Simulation summary

## Ga2Ti7O6 [C2/m, no. 12]
DFT-r2SCAN results
magnetic moment: 0.00 μB/formula unit

## Mg3Pd3SnSb2 [I-4m2]
DFT-PBEsol results
magnetic moment: 0.00 μB/formula unit

## dicobalt silicide (Co2Si) [Pnma, no. 62]
DFT-r2SCAN results
magnetic moment: 1.48 μB/formula unit

## MgZnSi2P4 [I-4, no. 82]
LAK results
magnetic moment: 0.00 μB/formula unit

## Ir5Bi [C2/m]
DFT-r2SCAN results
magnetic moment: 0.00 μB/formula unit

## RhCo2Ni2Al5 [P4/mmm]
PBEsol+SOC results
magnetic moment: 0.00 μB/formula unit

## Na2Au3In [R-3m, no. 166]
DFT-r2SCAN results
magnetic moment: 0.00 μB/formula unit

## Ti3Ga2N2 [P63/mmc, no. 194]
DFT-r2SCAN results
magnetic moment: 0.00 μB/formula unit

## CaHf2N3 [Pnma]
DFT-r2SCAN results
magnetic moment: 0.00 μB/formula unit

## Ir3Co4 [R3m, no. 160]
DFT-PBEsol results
remark: another spin order may be lower
magnetic moment: 6.54 μB/formula unit

## MgNb6In2 [I4/mmm]
DFT-r2SCAN results
magnetic moment: 0.00 μB/formula unit

## K2ThF6 [I4/mmm, no. 139]
PBE0 results
magnetic moment: 0.00 μB/formula unit

## NiNbO4 [P2/c, no. 13]
DFT-HSE06 results
magnetic moment: 1.00 μB/formula unit

## Ca2Ti2MnO8 [C2/m, no. 12]
B3LYP results
remark: another spin order may be lower
magnetic moment: 3.00 μB/formula unit

## RbLaS2 [R-3m, no. 166]
r²SCAN+rVV10 results
magnetic moment: 0.00 μB/formula unit

## BaBi4Sb3 [Pm-3m, no. 221]
DFT-r2SCAN results
remark: the magnetic order is undecided
magnetic moment: 0.92 μB/formula unit

## Fe2Co [P-3m1, no. 164]
DFT-r2SCAN results
magnetic moment: 7.21 μB/formula unit

## Al32As31I [P-43m, no. 215]
r²SCANh results
magnetic moment: 0.00 μB/formula unit

## Fe4PdPtNi10 [P2/m, no. 10]
DFT-PBEsol results
remark: another spin order may be lower
magnetic moment: 18.86 μB/formula unit

## Hf16Ni31AgAl16 [I-43m, no. 217]
DFT-r2SCAN results
magnetic moment: 0.00 μB/formula unit

## KSbSe2 [Cc, no. 9]
r²SCAN+rVV10 results
magnetic moment: 0.00 μB/formula unit

## Bi2O2(SO4) [C2/c, no. 15]
DFT-r2SCAN results
magnetic moment: 0.00 μB/formula unit

## Ra2RhH6 [Fm-3m, no. 225]
DFT-r2SCAN results
magnetic moment: 0.00 μB/formula unit

## GeWO4 [C2/m, no. 12]
DFT-r2SCAN results
magnetic moment: 0.00 μB/formula unit